| Crystal | Symmetry | Theory | Result |
|---|---|---|---|
| Zn3HgS3Se | Amm2 | HSE06 | unit-cell volume 354.6 Å³; number of formula units Z 2; volume per atom 22.16 Å³ |
| alpha-silver gallium oxide | R3̄m, rhombohedral | r²SCAN | cell volume V (hexagonal axes, 12 atoms) 144.4 Å³ |
| BAl₃N₃P | Amm2, orthorhombic | vdW-DF2 | unit cell volume 186.5 Å³; number of formula units Z 2; volume per atom 11.66 Å³ |
| beta-brass (ZnCu) | Pm-3m | PBEsol | conventional cell volume 24.61 Å³; number of atoms in the cell 2 |
| SnO | Cmce | rev-vdW-DF2 | unit cell volume 287.8 Å³; number of formula units Z 8 |
| Zr3Mn2In3 | P-62m | r²SCAN | unit cell volume (8 atoms) 162.8 Å³ |
| cubic barium fluoride | Fm3̄m, cubic | PBE | unit cell volume 251.4 Å³; number of atoms in the cell 12 |
| ordered Sc₀.₅In₀.₅N | P4̄m2, tetragonal | PET-MAD-S 1.6 (machine-learned potential) | volume of the conventional unit cell (4 atoms) 60.44 Å³; volume per atom 15.11 Å³ |
| In₃AlSb₃P | P3m1, trigonal | PET-OMAD-S (machine-learned potential) | volume of the unit cell (8 atoms) 245.9 Å³ |
| ZrTiCo2 | Fm-3m | r²SCAN | cell volume V (16 atoms) 239.8 Å³ |
| V₁₂Ni | R3̄m, rhombohedral | revTPSS | conventional cell volume (hexagonal axes, Z = 3) 514.8 Å³ |
| GaMo4S8 | F-43m | PBE+U | unit cell volume (52 atoms) 1112 Å³ |